tetragonal Pd10Hf9 (P4/mmm) by r2SCAN → total magnetic moment 3.98 μB per formula unit
ErNi4Ir (P6/mmm) by r2SCAN (remark: 4f moments left out; the magnetic order is undecided) → net moment 0.00 μB/formula unit
orthorhombic RuMg2H4 (Cmcm) by r²SCAN+rVV10 → total magnetic moment 0.00 μB per formula unit
monoclinic Ba2KTeO6 (P2_1/c) by r2SCAN → magnetic moment 1.0 μB per formula unit